crystal  space group  theory  distance to the next valence band of its spin [eV]
Br₆K₄Mn  R-3c  r2SCAN+U+rVV10  0.00